{"formula": "chalcopyrite GeP₂Zn", "case": "carriers: holes", "xc": "a thermal average over PBEsol's bands (fitted to HSE06's, with spin-orbit coupling)", "hole transport effective mass m*σ from HSE06 bands [m0]": 0.449}